Calculated properties

formula	space group	method	reflectivity at 450 nm [%]	reflectivity at 550 nm [%]	reflectivity at 633 nm [%]	reflectivity at 650 nm [%]
Ag6La5Y	Cmmm	DFT-r2SCAN	45	46	51	53
C2Ga2MnNb3	P3m1	DFT-r2SCAN	49	49	50	50